Computed values

crystal  space group  case  functional  remark  result
Ba₂Pd₃Bi₅  Ibam, no. 72  -  r²SCAN+rVV10  -  Ba 5d partial density of states at the Fermi level per eV per Ba atom 0.28; Pd 4d partial density of states at the Fermi level per eV per Pd atom 0.27; Bi 6s partial density of states at the Fermi level per eV per Bi atom 0.045; Bi 6p partial density of states at the Fermi level per eV per Bi atom 0.47
NaSrAs  P6̄2m, no. 189  positive charge carriers (holes)  HSE06 + spin-orbit coupling  -  highest power factor normalised by the relaxation time at 300 K with a Seebeck coefficient of magnitude no less than 100 microvolts per K 3.6 ×10¹⁰ W/(m K² s)
CsBr₃  Pnma, no. 62  -  HSE06  -  calculated minimum direct band gap 3.39 eV
In₃Zn  Pm3̄m, no. 221  -  LDA  -  average volume per atom 21.9 Å³ per atom
Ca2ZrO4  Pbam  O vacancy, site 4g at 0.23 0.04 0  DD-RSH-CAM  further charges may be stable  charge-state transition level (2+/+) referenced to the VBM 4.21 eV; charge-state transition level (2+/+) under the CBM 2.74 eV; charge-state transition level (+/0) referenced to the VBM 5.13 eV; charge-state transition level (+/0) under the CBM 1.82 eV
Ba₈Ag₂Ga  Cm, no. 8  -  r2SCAN  -  average atomic basin volume of barium from Bader analysis 47.7 Å3; average atomic basin volume of silver from Bader analysis 54.9 Å3; average atomic basin volume of gallium from Bader analysis 57.3 Å3
KRhSe₂  R3̄m, no. 166  -  DSH  -  calculated smallest direct gap 2.236 eV
Fm3̄m TiC(100) covered by P6₃/mmc Tm(0001), fit 2  -  -  r²SCAN+rVV10  -  W_sep 3.02 J/m²; closest atomic contact across the interface 2.37 angstrom; ΔΦ (Tm relative to TiC) -1.27 eV
corundum-type Mg₄Nb₂O₉  -  -  r2SCAN  -  self-trapping energy E_ST for electrons 0.58 eV; electron polaron level below the CBM 1.70 eV; E_CBM − E_level for an electron self-trapped on niobium 1.70 eV
ordered Mg₀.₂Zn₀.₈O  Immm, no. 71  +2% biaxial strain in the (001) plane, other dimensions held  r2SCAN  -  average electron effective mass 0.23 m₀
GdPaTe₄  Imm2, no. 44  -  r²SCAN+rVV10  -  DOS at E_F 0.22 per eV per atom
scheelite-type NaTcO4  I41/a  -  r2SCAN  -  second-order elastic constant C16 -0.4 GPa
tetragonal double perovskite Sr₂GaSbO₆  -  silicon substitutional on gallium (Si_Ga), in the growth that favours it most  r²SCAN with HSE06 band edges  -  formation energy in the +1 charge state with the Fermi level at the valence band maximum -0.49 eV; formation energy in the 0 charge state with the Fermi level at the valence band maximum 2.73 eV
Ba₂AgGa₄Ge₃  P4̄m2, no. 115  -  r2SCAN  -  wavelength at the reflectance minimum 550 nm; dip reflectivity R_dip 53 %
ScAlO₃ perovskite  Pnma, no. 62  at 300 K  r2SCAN  -  median MFP of heat-carrying phonons 41 nm; κ-weighted median phonon speed 5.0 km/s; median lifetime of the phonons responsible for heat conduction 7.1 ps
RbPuTe2  P63/mmc  -  r²SCAN+rVV10  -  Pu local moment 4.97 μB; Te local moment -0.08 μB
I4/mmm Bi₂O₂Se(103) covered by P6/mmm YSi₂(101̄0)  -  -  r²SCAN+rVV10  -  closest atomic contact across the interface 1.65 angstrom; interface dipole Δ 0.0617 eV
Zr₂MnGe₂  P4/mbm, no. 127  (111)-oriented surface  r2SCAN  -  work function Φ 4.14 eV
C₁₅H₁₃ClN₄O₂  P1̄, no. 2  -  r²SCAN+rVV10  -  average electron effective mass 7.30 m₀
Na₂MnRh₂S₆  C2/m, no. 12  -  r2SCAN  -  average partial charge on sodium by Bader partitioning 0.86 e; average partial charge on manganese by Bader partitioning 1.36 e; average partial charge on rhodium by Bader partitioning 0.64 e; average partial charge on sulfur by Bader partitioning -0.73 e
Pa₂AsN₂  P3̄m1, no. 164  -  r2SCAN  -  N(E_F) with SOC 0.46 per eV per atom
TiRh₂  Cmmm, no. 65  -0.5% biaxial strain in the (001) plane  r2SCAN  -  lowest optical phonon frequency at Γ (imaginary shown as negative) 95.13 cm^-1
Sc₅HfMn₄  P4/mmm, no. 123  -  PET-OMat-S (machine-learned potential)  doubtful: it relaxed to a cell whose proportions differ from the given one's by over 8%  formation energy 0.08 eV per atom
Sr₂H₄SeS₃  Cm, no. 8  -1% uniaxial strain along [001]  rVV10  -  lowest optical phonon frequency at Γ (imaginary shown as negative) 15.16 cm^-1